Calculated properties

DFT (LDA) gives LiZrRuP (space group No. 216) a cell volume of 216.1 Å³ and a number of atoms in the cell of 16.
DFT (LDA) gives ZrSeS (space group P3m1) a cell volume of 66.96 Å³ and a number of atoms in the cell of 3.
DFT-r2SCAN predicts that Gd2MgGeO6 (space group No. 148) has a cell volume (hexagonal axes, Z = 3) of 332.7 Å³.
DFT-r2SCAN gives V11Al (space group No. 71) a cell volume (24 atoms) of 328.3 Å³.
DFT-PBEsol gives Ta2TiVB4 (space group No. 10) a cell volume (Z = 1) of 88.95 Å³ and a volume per atom of 11.12 Å³.
DFT-PBEsol predicts that B2 TiRu (space group No. 221) has a cell volume of 28.26 Å³ and a number of atoms in the cell of 2.
DFT (LDA) gives Pt3TeSe5 (space group P3m1) a cell volume (Z = 1) of 184.2 Å³.
r2SCAN+rVV10 gives RhVSe4 (space group Pmn21) a cell volume (24 atoms) of 488.4 Å³.
r2SCAN+rVV10 gives PtW7F48 (space group No. 6) a cell volume (Z = 1) of 756.0 Å³ and a volume per atom of 13.50 Å³.
DFT-r2SCAN gives HfVSi (space group No. 129) a cell volume of 95.04 Å³ and a number of formula units Z of 2.
SCAN+rVV10 gives YTaO4 (space group No. 119) a cell volume (Z = 2) of 175.0 Å³.
DFT-r2SCAN predicts that LiPtSn2 (space group No. 225) has a cell volume of 302.6 Å³, a number of formula units Z of 4 and a volume per atom of 18.91 Å³.
HSE06+D3 gives α-MoCl3 (space group C2/m) a cell volume (Z = 4) of 366.7 Å³.
PET-OMat-S (machine-learned potential) predicts that AgCuSn (space group No. 139) has a cell volume (12 atoms) of 222.0 Å³ and a volume per atom of 18.50 Å³.
r2SCAN+D3(BJ) gives W2SnS6 (space group No. 156) a cell volume (9 atoms) of 174.3 Å³.
DFT-PBE predicts that MnFe10Cu4Ge5 (space group R-3m) has a cell volume (hexagonal axes, Z = 3) of 717.6 Å³ and a volume per atom of 11.96 Å³.
DFT-PBE gives δ-NbN a cell volume of 85.76 Å³, a number of formula units Z of 4 and a volume per atom of 10.72 Å³.
mBEEF gives Ca2ZnGe (space group No. 225) a cell volume (Z = 4) of 394.4 Å³.
DFT-PBEsol gives AgCdAl8 (space group P3m1) a cell volume of 167.3 Å³ and a number of atoms in the cell of 10.
DFT-r2SCAN predicts that Eu5O4(SeO3)2Cl3 (space group C2/m) has a cell volume (Z = 2) of 678.0 Å³ and a volume per atom of 16.95 Å³.
DFT-r2SCAN gives IrAsSe (space group No. 198) a cell volume (Z = 4) of 213.1 Å³.
PET-MAD-S 1.6 (machine-learned potential) predicts that K5H4F (space group No. 12) has a cell volume of 427.9 Å³ and a number of atoms in the cell of 20.
DFT-r2SCAN predicts that delafossite CuAlO2 (space group No. 166) has a cell volume (hexagonal axes, Z = 3) of 118.8 Å³.
DFT-PBEsol gives LiCuGeSe3 (space group No. 1) a cell volume (12 atoms) of 262.3 Å³.
DFT-r2SCAN predicts that ordered AlP0.6As0.4 (space group No. 160) has a cell volume (hexagonal axes, 30 atoms) of 643.7 Å³ and a volume per atom of 21.46 Å³.
r2SCAN+rVV10 gives Sc6Ag4AlIn (space group No. 139) a cell volume of 481.0 Å³, a number of formula units Z of 2 and a volume per atom of 20.04 Å³.
SOGGA predicts that Al (space group No. 63) has a cell volume (4 atoms) of 68.65 Å³.
r2SCAN+rVV10 predicts that PbSb2Te4 (space group R-3m) has a cell volume (hexagonal axes, Z = 3) of 698.0 Å³.
r2SCAN+rVV10 predicts that TmAgS2 (space group No. 26) has a cell volume of 203.0 Å³ and a number of atoms in the cell of 8.
DFT-PBE predicts that MoNiSi (space group F-43m) has a cell volume (12 atoms) of 175.4 Å³.
DFT-r2SCAN gives V3Ni10Ga (space group No. 12) a cell volume of 618.2 Å³ and a number of atoms in the cell of 56.
r2SCAN+U+rVV10 predicts that CoHfCl6 (space group P-31c) has a cell volume (Z = 2) of 390.7 Å³ and a volume per atom of 24.42 Å³.